With r²SCAN+rVV10, we obtain for Ba3CaS4 in Cmmm a unit cell volume of 483.4 Å³ and a number of formula units Z of 2.
With PBEsol, we obtain for wurtzite magnesia in #186 a unit-cell volume (4 atoms) of 47.57 Å³.
With PET-OMat-S (machine-learned potential), we obtain for NiO in Fm-3m (remark: not the ground state) a volume of the unit cell of 75.45 Å³ and a number of formula units Z of 4.
Calculations on tetragonal Ba<sub>3</sub>ReO<sub>6</sub> in #87 with r2SCAN yield a unit cell volume (20 atoms) of 334.9 Å³ and a volume per atom of 16.75 Å³.
With PBEsol, we obtain for gamma-tin(II) fluoride in #92 a unit-cell volume (12 atoms) of 208.6 Å³ and a volume per atom of 17.38 Å³.
With r2SCAN, we obtain for monoclinic Sn<sub>3</sub>Ge<sub>2</sub>Si in #8 a volume of the unit cell of 337.4 Å³ and a number of formula units Z of 2.
With r2SCAN, we obtain for Y2FePtC in P4/mmm a unit cell volume of 89.75 Å³ and a number of atoms in the cell of 5.
Calculations on MgNbCo2 in Fm-3m with HSE06 (remark: doubtful) yield a volume of the conventional unit cell (16 atoms) of 238.2 Å³.
With PBEsol, we obtain for Ge3C in P-6m2 a volume of the conventional unit cell of 138.1 Å³ and a number of atoms in the cell of 8.
Calculations on trigonal Y<sub>2</sub>Ir<sub>12</sub>Si<sub>7</sub> in #147 with r2SCAN yield a volume of the conventional unit cell (21 atoms) of 314.4 Å³.
Calculations on orthorhombic LuTe<sub>2</sub> in #58 with r2SCAN yield a cell volume of 406.3 Å³ and a number of formula units Z of 4.
With r²SCAN+D3(BJ), we obtain for monoclinic Hf<sub>2</sub>Ti<sub>2</sub>CN in #6 a unit cell volume (Z = 1) of 84.62 Å³.